Calculated properties

Within r2SCAN meta-GGA, Al3 Ni1 Pt1 (P-3m1, No. 164) is found to have a density of 7.51 g/cm^3, a formation energy with respect to competing phases of 20 meV/atom, a cohesive energy E<sub>c</sub> of 5.06 eV atom⁻¹ and a DOS at E<sub>F</sub> of 0.19 per eV per atom.
Within r2SCAN+rVV10, Ag1 Br2 Na1 (P4/mmm, No. 123) is found to have a density of 4.95 g/cm^3, a formation energy with respect to competing phases of 7 meV/atom and a cohesive energy E<sub>c</sub> of 2.93 eV atom⁻¹.
SrAu4Ga4 (I422) was studied in r2SCAN meta-GGA, where its density equals 10.06 g/cm^3, its formation energy with respect to competing phases equals 31 meV/atom, its cohesive energy E<sub>c</sub> equals 3.41 eV atom⁻¹ and its DOS at E<sub>F</sub> equals 0.17 per eV per atom.
Within r2SCAN+U, Ba2NdFeO5 (P21/m) is found to have a density of 5.94 g/cm^3.
Within r2SCAN+rVV10, CsAgP2 (Pcca) is found to have a density of 4.45 g/cm^3, a formation energy with respect to competing phases of 134 meV/atom and a cohesive energy E<sub>c</sub> of 3.06 eV atom⁻¹.
layered perovskite Rb<sub>2</sub>MgF<sub>4</sub> was studied in r2SCAN+rVV10, where its density equals 4.06 g/cm^3, its formation energy with respect to competing phases equals -8 meV/atom and its cohesive energy E<sub>c</sub> equals 4.42 eV atom⁻¹.
Cd6 O20 Te1 Ti6 (P1, No. 1) was studied in r2SCAN meta-GGA, where its density equals 6.15 g/cm^3, its formation energy with respect to competing phases equals 59 meV/atom and its cohesive energy E<sub>c</sub> equals 5.20 eV atom⁻¹.
Within r2SCAN+U, CoSeO3·H2O (P2_1) is found to have a density of 3.63 g/cm^3.
Within r2SCAN meta-GGA, PtB (P63/mmc) is found to have a density of 15.54 g/cm^3, a formation energy with respect to competing phases of 280 meV/atom, a cohesive energy E<sub>c</sub> of 5.87 eV atom⁻¹ and a DOS at E<sub>F</sub> of 0.43 per eV per atom. In experiments on PtB (P63/mmc), the density is 17.25 g/cm³ (hexagonal, theoretical density from lattice).
Within r2SCAN meta-GGA, copper metavanadate (CuV<sub>2</sub>O<sub>6</sub>) (I4<sub>1</sub>22, No. 98) is found to have a density of 1.45 g/cm^3 and a cohesive energy E<sub>c</sub> of 5.40 eV atom⁻¹.
Within r2SCAN+U, F6 Mn1 Ni2 (P4<sub>2</sub>/mnm, No. 136) is found to have a density of 4.47 g/cm^3 and a formation energy with respect to competing phases of 4 meV/atom.
Within GGA-PBE, Eu1 Gd2 O4 (Cmcm, No. 63) is found to have a density of 8.17 g/cm^3, a formation energy with respect to competing phases of 52 meV/atom, a cohesive energy E<sub>c</sub> of 6.33 eV atom⁻¹ and a DOS at E<sub>F</sub> of 0.26 per eV per atom.
Al1 Au1 Po4 Zn2 (I-4, No. 82) was studied in r2SCAN+rVV10, where its density equals 7.71 g/cm^3, its cohesive energy E<sub>c</sub> equals 2.74 eV atom⁻¹ and its DOS at E<sub>F</sub> equals 0.003 per eV per atom.
Te8IBr (P1) was studied in optB86b-vdW, where its density equals 5.96 g/cm^3.
Ag1 Na1 Pd1 (Imma, No. 74) was studied in r2SCAN meta-GGA, where its density equals 6.82 g/cm^3 and its DOS at E<sub>F</sub> equals 0.29 per eV per atom.
Au3 Lu2 Pt3 (R-3m, No. 166) was studied in r2SCAN meta-GGA, where its density equals 17.83 g/cm^3, its cohesive energy E<sub>c</sub> equals 5.35 eV atom⁻¹ and its DOS at E<sub>F</sub> equals 0.42 per eV per atom.
H6 Mn3 Ni1 (R-3m, No. 166) was studied in r2SCAN meta-GGA, where its density equals 5.35 g/cm^3, its cohesive energy E<sub>c</sub> equals 2.87 eV atom⁻¹ and its DOS at E<sub>F</sub> equals 0.21 per eV per atom.
Within r2SCAN meta-GGA, H4 Hf1 Mg1 (R-3m, No. 166) is found to have a density of 6.65 g/cm^3, a formation energy with respect to competing phases of -1 meV/atom, a cohesive energy E<sub>c</sub> of 3.30 eV atom⁻¹ and a DOS at E<sub>F</sub> of 0.11 per eV per atom.
I4 La2 Te1 (C2/c, No. 15) (no spin) was studied in r2SCAN+D4, where its density equals 5.68 g/cm^3.
Co1 F6 K2 Pd1 (P2<sub>1</sub>/c, No. 14) was studied in r2SCAN+U, where its density equals 4.13 g/cm^3 and its formation energy with respect to competing phases equals 6 meV/atom.
Within r2SCAN+U, F11 Mn3 Rb4 (P4mm, No. 99) is found to have a density of 3.91 g/cm^3 and a formation energy with respect to competing phases of 42 meV/atom.
Au2 Ge1 In1 Li4 (P-4m2, No. 115) was studied in r2SCAN meta-GGA, where its density equals 7.99 g/cm^3, its formation energy with respect to competing phases equals -2 meV/atom, its cohesive energy E<sub>c</sub> equals 2.94 eV atom⁻¹ and its DOS at E<sub>F</sub> equals 0.25 per eV per atom.
Al1 Be1 Ga1 Te4 (I-4, No. 82) was studied in r2SCAN+rVV10, where its density equals 5.13 g/cm^3 and its cohesive energy E<sub>c</sub> equals 3.42 eV atom⁻¹.
Within r2SCAN meta-GGA, Ca1 Li1 Sb1 (Pnma, No. 62) is found to have a density of 3.80 g/cm^3, a formation energy with respect to competing phases of -94 meV/atom and a cohesive energy E<sub>c</sub> of 3.18 eV atom⁻¹.
Within r2SCAN+rVV10, Ca6 F2 Tl5 (I4/mmm, No. 139) is found to have a density of 6.70 g/cm^3, a formation energy with respect to competing phases of 21 meV/atom, a cohesive energy E<sub>c</sub> of 3.45 eV atom⁻¹ and a DOS at E<sub>F</sub> of 0.42 per eV per atom.
Within r2SCAN meta-GGA, copper ferrite (CuFe<sub>2</sub>O<sub>4</sub>) (R3m, No. 160) is found to have a density of 5.44 g/cm^3 and a cohesive energy E<sub>c</sub> of 4.85 eV atom⁻¹. When CuFe2O4 (phase not stated) is measured, the density is 5.42 g/cm³ (X-ray density).
Within r2SCAN meta-GGA, aluminum oxyhydroxide (AlO(OH)) (P2<sub>1</sub>2<sub>1</sub>2<sub>1</sub>, No. 19) is found to have a density of 3.57 g/cm^3, a formation energy with respect to competing phases of 34 meV/atom and a cohesive energy E<sub>c</sub> of 5.37 eV atom⁻¹. In experiments on AlO(OH) (phase not stated), the density is 3.01 g/cm³.
Within r2SCAN meta-GGA, B2 Li1 Ni2 (I4<sub>1</sub>/amd, No. 141) is found to have a density of 5.17 g/cm^3, a formation energy with respect to competing phases of 177 meV/atom, a cohesive energy E<sub>c</sub> of 4.81 eV atom⁻¹ and a DOS at E<sub>F</sub> of 0.33 per eV per atom.
B2 C1 Sc1 (R-3m, No. 166) was studied in r2SCAN meta-GGA, where its density equals 3.28 g/cm^3, its formation energy with respect to competing phases equals 179 meV/atom, its cohesive energy E<sub>c</sub> equals 6.50 eV atom⁻¹ and its DOS at E<sub>F</sub> equals 0.23 per eV per atom.
rubidium germanium bromide (RbGeBr<sub>3</sub>) (R-3, No. 148) was studied in r2SCAN+rVV10, where its density equals 3.58 g/cm^3, its formation energy with respect to competing phases equals 58 meV/atom and its cohesive energy E<sub>c</sub> equals 3.00 eV atom⁻¹.
Within r2SCAN meta-GGA, CeAuNS (P4/nmm) (no spin) is found to have a density of 8.99 g/cm^3 and a cohesive energy E<sub>c</sub> of 4.87 eV atom⁻¹.
Cl5 Li1 Yb2 (C2/c, No. 15) was studied in r2SCAN meta-GGA, where its density equals 5.05 g/cm^3, its formation energy with respect to competing phases equals 6 meV/atom and its cohesive energy E<sub>c</sub> equals 3.99 eV atom⁻¹.